Computed values

With r2SCAN+U+rVV10, we obtain for CuSb2F8 (space group C2/m) a nearest neighbours (Cu–F) of 1.83 Å and a nearest neighbours (Sb–F) of 2.00 Å.